First-principles data

We ran DFT (r2SCAN) on TiNb2Si2 [No. 127] and found that its cell volume is 155.1 Å³ and its number of atoms in the cell is 10. We ran PET-OMAD-S (machine-learned potential) on W4Si3Ge5 [No. 44] and found that its cell volume is 343.9 Å³ and its number of formula units Z is 2.